First-principles data

r2SCAN meta-GGA gives orthorhombic Fe4 Ge2 Lu1 in Pnnm, orthorhombic a mean Bader charge (Lu) of 1.64 e, a mean Bader charge (Fe) of 0.03 e and a mean Bader charge (Ge) of -0.87 e.

r2SCAN+rVV10 predicts that triclinic C16H10CdN4O4S2 in P-1, triclinic has a mean Bader charge (Cd) of 1.37 e, a mean Bader charge (C) of 0.38 e, a mean Bader charge (O) of -1.26 e, a mean Bader charge (N) of -1.31 e, a mean Bader charge (H) of 0.24 e and a mean Bader charge (S) of 0.22 e.

r2SCAN meta-GGA predicts that ZrAgZnIn in Pmmm has a mean Bader charge (Zr) of 1.36 e, a mean Bader charge (Ag) of -0.69 e, a mean Bader charge (Zn) of -0.35 e and a mean Bader charge (In) of -0.32 e.

r2SCAN+rVV10 predicts that Ba2RuZnN in P4/mmm has a mean Bader charge (Ba) of 1.16 e, a mean Bader charge (Ru) of -0.26 e, a mean Bader charge (Zn) of -0.70 e and a mean Bader charge (N) of -1.35 e.

r2SCAN+rVV10 gives triclinic Cl12 Os1 Te2 in P-1, triclinic a mean Bader charge (Os) of 1.54 e, a mean Bader charge (Te) of 1.86 e and a mean Bader charge (Cl) of -0.44 e.

r2SCAN meta-GGA predicts that tetragonal Ca3 Sn2 in P43212, tetragonal has a mean Bader charge (Ca) of 1.32 e and a mean Bader charge (Sn) of -1.97 e.

r2SCAN+rVV10 predicts that orthorhombic Fr2 Te3 Ti1 in Cmcm, orthorhombic has a mean Bader charge (Fr) of 0.78 e, a mean Bader charge (Ti) of 1.52 e and a mean Bader charge (Te) of -1.02 e.

r2SCAN+rVV10 predicts that monoclinic Pu1 Se6 Tl3 U2 in C2/m, monoclinic has a mean Bader charge (Tl) of 0.55 e, a mean Bader charge (U) of 1.84 e, a mean Bader charge (Pu) of 1.63 e and a mean Bader charge (Se) of -1.16 e.

r2SCAN+U gives triclinic Li1 Mn2 O14 P4 in P1, triclinic a mean Bader charge (Li) of 0.92 e, a mean Bader charge (Mn) of 2.06 e, a mean Bader charge (P) of 3.88 e and a mean Bader charge (O) of -1.47 e.

r2SCAN meta-GGA gives Y4Ni3Ga in Pmm2 a mean Bader charge (Y) of 1.49 e, a mean Bader charge (Ni) of -1.51 e and a mean Bader charge (Ga) of -1.44 e.

r2SCAN meta-GGA predicts that orthorhombic Ag1 O2 Pd1 in Pmmm, orthorhombic has a mean Bader charge (Ag) of 0.86 e, a mean Bader charge (Pd) of 0.95 e and a mean Bader charge (O) of -0.90 e.

r2SCAN+rVV10 gives P2S3 in Pmn21 a mean Bader charge (P) of 0.88 e and a mean Bader charge (S) of -0.59 e.

r2SCAN meta-GGA predicts that tetragonal Ag8 Al4 Ba1 in I4/mmm, tetragonal has a mean Bader charge (Ba) of 1.20 e, a mean Bader charge (Ag) of -0.50 e and a mean Bader charge (Al) of 0.70 e.

r2SCAN meta-GGA predicts that YCoRuP2 in I-4m2 has a mean Bader charge (Y) of 1.72 e, a mean Bader charge (Co) of 0.03 e, a mean Bader charge (Ru) of -0.35 e and a mean Bader charge (P) of -0.70 e.

r2SCAN+rVV10 predicts that orthorhombic F6 Sn1 Zr1 in Cmme, orthorhombic has a mean Bader charge (Zr) of 2.90 e, a mean Bader charge (Sn) of 1.70 e and a mean Bader charge (F) of -0.77 e.

r2SCAN meta-GGA predicts that monoclinic Ca2 Ni3 Si2 in C2/m, monoclinic has a mean Bader charge (Ca) of 1.34 e, a mean Bader charge (Ni) of -0.67 e and a mean Bader charge (Si) of -0.33 e.